Calculated properties

compound & space group & theory & result \\
\hline
TaSn & P2_13 & DFT-r2SCAN & unit-cell volume (8 atoms) 159.1 Å³ \\
Ti2TaNbC4 & P4/mmm & DFT-PBE & unit-cell volume 86.04 Å³; number of formula units Z 1; volume per atom 10.75 Å³ \\
GdNiGa & P-62m & DFT-r2SCAN & unit-cell volume 161.9 Å³; number of atoms in the cell 9; volume per atom 17.99 Å³ \\
Rh3AgGa2 & P2/m & optPBE-vdW & unit-cell volume 88.47 Å³; number of atoms in the cell 6 \\
BeCd3Te4 & I-42m & MACE-MPA-0 (machine-learned potential) & unit-cell volume (Z = 2) 523.7 Å³ \\
TaCo2Al2 & Fmmm & DFT-r2SCAN & unit-cell volume 270.4 Å³; number of formula units Z 4 \\
YLu3S3O4 & Amm2 & MACE-MPA-0 (machine-learned potential) & unit-cell volume 358.8 Å³; number of formula units Z 2 \\
Pd2Hg3 & I4/mmm & r2SCAN+rVV10 & unit-cell volume 182.8 Å³; number of atoms in the cell 10 \\